Calculated properties

We ran r2SCAN meta-GGA on Ta4WRh (P4/mmm) and found that its DOS at EF is 0.60 per eV per atom.
When the (211) face of cubic Ru₄Zr₃Er (Im3̄m, no. 229) is calculated with r2SCAN+U, the specific surface energy is 2.37 J/m2.
When rhombohedral Ti₇MnSr₇BaO₂₄ (R3m, no. 160) is calculated with r2SCAN+U, the second-order elastic constant C11 is 343 GPa, the second-order elastic constant C12 is 103 GPa, the second-order elastic constant C13 is 87.4 GPa, the second-order elastic constant C33 is 323 GPa, the second-order elastic constant C44 is 102 GPa and the second-order elastic constant C14 is -11.6 GPa.
When tetragonal MgSrBa₂O (P4/mmm, no. 123) is calculated with DFT (PBEsol), the formation energy per atom is -1.07 eV per atom.
We ran r2SCAN meta-GGA on monoclinic Sn₃Ir₄Ge (Pm, no. 6) and found that its ε′(633 nm) is -2.8 and its absorptive part ε2 of the complex permittivity for 633 nm light is 18.
We ran r2SCAN+rVV10 on monoclinic Bi₂InCs₂ (C2/m, no. 12) and found that its calculated band gap Eg is 0.00 eV.
When mobile electrons in zinc-blende BeSe (F4̄3m, no. 216) is calculated with r2SCAN with spin–orbit coupling, the absolute Seebeck coefficient S(T = 600 K) at doping level N = 1e+18 cm⁻³ is -558 μV/K, the absolute Seebeck coefficient S(T = 600 K) at doping level N = 1e+19 cm⁻³ is -361 μV/K, the absolute Seebeck coefficient S(T = 600 K) at doping level N = 1e+20 cm⁻³ is -176 μV/K and the absolute Seebeck coefficient S(T = 600 K) at doping level N = 1e+21 cm⁻³ is -52 μV/K.
We ran r2SCAN+rVV10 shifted to the HSE06 gap on monoclinic AlYSe₃ (Pm, no. 6) and found that its n(0) is 2.27, its high-frequency relative permittivity is 5.17, its refractive index n (λ = 589 nm) is 2.43, its long-wavelength Δn is 0.124, its 589 nm birefringence is 0.212 and its direct optical absorption onset E_onset at 1 μm⁻¹ is 2.51 eV.
When tetragonal SnCuCa₂ (P4/mmm, no. 123) is calculated with r2SCAN meta-GGA, the DOS at the Fermi level (SOC included) is 0.44 per eV per atom.
When the ScSi–GaN(0001) interface is calculated with r2SCAN with HSE06 band edges (remark: this method failed its lab check), the n-SBH is 1.09 eV and the p-SBH is 2.06 eV.
We ran HSE06 hybrid DFT on monoclinic Mg₄NCl₅ (C2/m, no. 12) and found that its calculated band gap Eg is 4.82 eV.
When spinel Sc₂CdS₄ is calculated with r2SCAN meta-GGA, the minimum cadmium–sulfur bond distance d_min is 2.52 Å and the minimum scandium–sulfur bond distance d_min is 2.59 Å.